Simulation summary

[DFT (r2SCAN)] Sr3TiNb4O15 (Pc): ⟨q_Bader⟩(Sr) = 1.66 e, ⟨q_Bader⟩(Ti) = 2.33 e, ⟨q_Bader⟩(Nb) = 2.89 e, ⟨q_Bader⟩(O) = -1.26 e
[DFT (r2SCAN)] ordered Hf0.5Zr0.5SiO4 (I-4m2, tetragonal): ⟨q_Bader⟩(Hf) = 2.81 e, ⟨q_Bader⟩(Zr) = 2.77 e, ⟨q_Bader⟩(Si) = 3.32 e, ⟨q_Bader⟩(O) = -1.53 e